Calculated properties

With HSE06, we obtain for LuLaSbTe (R3m) a conventional cell volume (hexagonal axes) of 371.9 Å³, a number of atoms in the cell of 12 and a volume per atom of 30.99 Å³.
Calculations on MoCuO4 (Cmcm) with PET-OMat-S (machine-learned potential) yield a conventional cell volume of 324.6 Å³ and a number of formula units Z of 4.
Calculations on La5Sn3 (I4/mcm) with r2SCAN yield a conventional cell volume (32 atoms) of 1068 Å³ and a volume per atom of 33.39 Å³.
Calculations on PbSi5 (Fmm2) with SevenNet-0 (machine-learned potential) yield a conventional cell volume (48 atoms) of 1224 Å³.
Calculations on Au2PbSiSe4 (I222) with MACE-MPA-0 (machine-learned potential) yield a conventional cell volume (16 atoms) of 471.2 Å³.
With BEEF-vdW, we obtain for VO2 (I41/amd) a conventional cell volume (Z = 4) of 133.7 Å³.
With rSCAN, we obtain for KRb3F4 (Pm-3m) a conventional cell volume of 170.3 Å³, a number of formula units Z of 1 and a volume per atom of 21.29 Å³.
Calculations on InAl3N4 (P-43m) with r2SCAN+D3(BJ) yield a conventional cell volume (8 atoms) of 91.67 Å³.
With PBEsol+D3(BJ), we obtain for BAl2NP2 (P3m1) a conventional cell volume of 82.17 Å³ and a number of atoms in the cell of 6.
With rVV10, we obtain for Ga2Tl2Se3Te (R3m) a conventional cell volume (hexagonal axes, 24 atoms) of 728.1 Å³ and a volume per atom of 30.34 Å³.
With r2SCAN, we obtain for Ni2Zr3Sc3 (Amm2) a conventional cell volume of 324.6 Å³ and a number of formula units Z of 2.
With r2SCAN, we obtain for K4BaOC2N4 (C2/m) a conventional cell volume (Z = 2) of 437.5 Å³.
With PET-OMat-S (machine-learned potential), we obtain for Y2Au2Pb (P42/mnm) a conventional cell volume of 487.8 Å³, a number of formula units Z of 4 and a volume per atom of 24.39 Å³.
Calculations on NbFeSb (F-43m) with PBE yield a conventional cell volume of 211.4 Å³, a number of formula units Z of 4 and a volume per atom of 17.61 Å³.
With PET-OMat-S (machine-learned potential), we obtain for Hg2MgSe2Te (Imm2) a conventional cell volume (Z = 2) of 379.8 Å³.
Calculations on Sn2Mn2K3 (P6/mmm) with r2SCAN yield a conventional cell volume of 720.4 Å³ and a number of atoms in the cell of 14.
Calculations on Sc6NiTe2 (P-62m) with PBE yield a conventional cell volume (9 atoms) of 196.2 Å³.
Calculations on RbO2I (Cmcm) with r2SCAN yield a conventional cell volume (16 atoms) of 348.6 Å³.
With BEEF-vdW, we obtain for ScAlN2 (C2/m) a conventional cell volume (24 atoms) of 243.4 Å³.
With r2SCAN, we obtain for La2Zn2SiGe (P-6m2) a conventional cell volume (6 atoms) of 137.0 Å³.
With r2SCAN, we obtain for RuY2O5 (P21/c) a conventional cell volume of 400.6 Å³ and a number of atoms in the cell of 32.
Calculations on Co2CuCa2O5 (C2) with PBE+U yield a conventional cell volume of 239.4 Å³ and a number of formula units Z of 2.
Calculations on CdZn3S3Se (Cm) with PET-OMat-S (machine-learned potential) yield a conventional cell volume of 359.6 Å³ and a number of atoms in the cell of 16.
With PBE, we obtain for Al2AsBi (R3m) a conventional cell volume (hexagonal axes, Z = 3) of 337.0 Å³ and a volume per atom of 28.08 Å³.
With r2SCAN, we obtain for CoFeMnScC (Pmmm) (remark: doubtful) a conventional cell volume (5 atoms) of 58.23 Å³.
Calculations on Hg3Zn3S5Se (P3m1) with PBEsol yield a conventional cell volume (12 atoms) of 272.8 Å³.
With r2SCAN, we obtain for NiRhPd (I4mm) a conventional cell volume (Z = 2) of 79.74 Å³.
With r2SCAN+rVV10, we obtain for AgY2Sb4 (P-4m2) a conventional cell volume (7 atoms) of 184.2 Å³ and a volume per atom of 26.32 Å³.
With HSEsol, we obtain for GaMg2AgSe4 (I-42m) a conventional cell volume (16 atoms) of 400.2 Å³ and a volume per atom of 25.01 Å³.
Calculations on AuBa3I5 (P-6m2) with r2SCAN+rVV10 yield a conventional cell volume of 1064 Å³ and a number of formula units Z of 3.
With TPSS, we obtain for Ti3Cu (I4/mmm) a conventional cell volume (Z = 2) of 121.7 Å³.
Calculations on GeSiO4 (Cmmm) with PBE+D3(BJ) yield a conventional cell volume of 105.6 Å³, a number of formula units Z of 2 and a volume per atom of 8.796 Å³.